Calculated properties

Compound; Space group; Functional; Result
ZnGa2S4; P-42m; r²SCAN; "largest linear electro-optic coefficient 2.28 pm/V; max. electro-optic FOM (n³r) 29.9 pm/V; highest n³r normalized by the relative permittivity in the field direction 3.38 pm/V"
BaGa2O4 (barium gallate); Cmc21, #36; r²SCAN; "largest linear electro-optic coefficient 1.91 pm/V; max. electro-optic FOM (n³r) 11.6 pm/V; highest n³r normalized by the relative permittivity in the field direction 1.09 pm/V"
NiMgSrH4; P213, #198; r²SCAN; "largest linear electro-optic coefficient 3.53 pm/V; max. electro-optic FOM (n³r) 56.5 pm/V; highest n³r normalized by the relative permittivity in the field direction 3.25 pm/V; refractive index (RI) 2.52"
brownmillerite GaScSr2O5; -; r²SCAN; "largest linear electro-optic coefficient 2.88 pm/V; max. electro-optic FOM (n³r) 20.2 pm/V; highest n³r normalized by the relative permittivity in the field direction 0.97 pm/V"